First-principles data

Compound; Symmetry; Theory; DOS effective mass m_d* of the conduction band [m_0]; Effective density of states at the conduction band edge at 300 K [cm^-3]; Energy distance to the next-lowest conduction band with the same spin orientation [eV]; Effective mass of holes [m_0]; Hole density-of-states effective mass [m_0]; N_v at 300 K [cm^-3]
Rb2VSe5; C2, no. 5; r²SCAN+rVV10; 3.3; 1.5e+20; 0.09; 3.4; 6.1; 3.8e+20